Calculated properties

## BaSrAg2As2 in P-3m1
PBE results
magnetic moment per atom: 0.0 μB per atom

## KIrPbH6 in P4/nmm, #129
r2SCAN results
magnetic moment per atom: 0.0 μB per atom

## Mo4B2C3 in P6_3/mmc, #194
r2SCAN results
magnetic moment per atom: 0.0 μB per atom

## Cu2NiSnO4 in P2/m
r2SCAN+U results
magnetic moment per atom: 0.0 μB per atom

## ordoñezite (ZnSb2O6)
HSE06 results
magnetic moment per atom: 0.0 μB per atom

## LiFe2Al3 in Pmmm, #47
r2SCAN results
magnetic moment per atom: 0.0 μB per atom

## orthorhombic CaCl2 in Pnnm
r2SCAN results
magnetic moment per atom: 0.0 μB per atom

## CuIn5S8 in F-43m
r2SCAN+rVV10 results
magnetic moment per atom: 0.0 μB per atom

## BaB2Se4 in P4/nbm, #125
PBE results
magnetic moment per atom: 0.0 μB per atom

## Ca2Ge in Fm-3m
r2SCAN results
magnetic moment per atom: 0.0 μB per atom

## Ni3O4 in Cmmm, #65
r2SCANh results
magnetic moment per atom: 0.0 μB per atom

## 1H-CaAlSi in P-6m2, #187
r2SCAN results
magnetic moment per atom: 0.0 μB per atom